Simulation summary

Task: estimate the r2SCAN+U result for CaMg14CrO16 (space group Pmmm, orthorhombic).
Answer: ratio of bulk to shear moduli (K/G) 1.36, longitudinal elastic wave velocity (vl) 9.31 km s⁻¹, vt 5.67 km s⁻¹, average acoustic velocity 6.26 km s⁻¹, Debye temperature 874 K and theoretical minimum κL 2.5 W/(m K)

Q: What does AMSET without the carriers' screening of phonons (r2SCAN's bands fitted to HSE06's, with spin-orbit coupling) give for AgCu2TaTe4 (space group P-42m) (temperature: 600, bands: hse06, carriers: electrons, doping: 19)?
A: The μe (AMSET, 600 K) is 26 cm² V⁻¹ s⁻¹, the second-best-axis μn at 600 K computed with AMSET is 30 cm² V⁻¹ s⁻¹, the relative contribution of polar optical phonons to electron scattering in the pure crystal at 600 K is 80 %, the 1/τ_POP (electrons, pure crystal, 600 K) is 37.6 per ps, the electron drift mobility μ computed using AMSET at a carrier density of 10¹⁹ cm⁻³ and 600 K is 17 cm² V⁻¹ s⁻¹ and the electrical conductivity at an electron concentration of 10¹⁹ cm⁻³ and 600 K (AMSET) is 28 S/cm.

Q: What does r²SCAN give for MgGa2Al (space group P4/mmm, tetragonal)?
A: The real part of the dielectric function at 633 nm is -40 and the imaginary part of the dielectric function at 633 nm is 27.

Task: estimate the r2SCAN+rVV10 result for PbSnTeSe (space group R3m).
Answer: calculated density 7.26 g/cm³, energy relative to the most stable decomposition products 25 meV/atom and cohesive energy per atom 3.38 eV atom⁻¹

Q: What does r2SCAN+rVV10 shifted to the HSE06 gap give for Cs2CaCdAs2 (space group P-4m2, tetragonal)?
A: The n(0) is 2.69, the electronic dielectric constant is 7.26, the optical constant n at 589 nm is 3.17, the long-wavelength birefringence is 0.090, the 589 nm birefringence is 0.075 and the photon energy at which the direct absorption coefficient reaches 1 μm⁻¹ is 1.58 eV.

Task: estimate the SCAN result for MgCu2GeSe4 (space group I-4, tetragonal).
Answer: calculated smallest valence-to-conduction band gap at the same k-point 0.395 eV

Q: What does r2SCAN+rVV10 give for R-3m Bi(0001) on Pm-3m LaAlO3(110)?
A: The minimum atom–atom distance between film and substrate is 3.02 Å and the interface dipole is 0.04 eV.

Q: What does r²SCAN give for YPd2GeSi (space group I4mm) (remark: metallic, and in good metals electrons carry most of the heat)?
A: The ratio of bulk to shear moduli (K/G) is 2.64, the longitudinal elastic wave velocity (vl) is 5.12 km s⁻¹, the vt is 2.57 km s⁻¹, the average acoustic velocity is 2.88 km s⁻¹, the Debye temperature is 330 K and the theoretical minimum κL is 0.84 W/(m K).

Task: estimate the r²SCAN result for La2Zn3Al (space group Imm2, orthorhombic).
Answer: ρλ product along the least favorable axis 18.7 ×10⁻¹⁶ Ω m² and current spin polarisation P 15 %

Q: What does vdW-DF-C09 give for Rb2SiP2 (space group Ibam, orthorhombic) (remark: doubtful: it includes the strain energy of another functional's geometry)?
A: The E_form is -0.56 eV atom⁻¹.

Q: What does r2SCAN+rVV10 give for MgSn2Bi (space group P21/m)?
A: The CIELAB lightness is 89, the CIELAB a* is -1, the color parameter b* is 3 and the chroma (C*ab) is 3.

Q: What does r²SCAN give for LaScZn2Al2 (space group P-3m1, trigonal)?
A: The real part of the dielectric function at 633 nm is 0.56 and the imaginary part of the dielectric function at 633 nm is 21.